| formula | space group | functional | result |
|---|---|---|---|
| Zr5GaSb3 | P63/mcm | DFT-r2SCAN | cell volume V (18 atoms) 380.3 Å³ |
| triclinic AgCdCuGeS2Te2 | P1, no. 1 | DFT-HSE06 | cell volume 205.5 Å³; number of atoms in the cell 8; volume per atom 25.69 Å³ |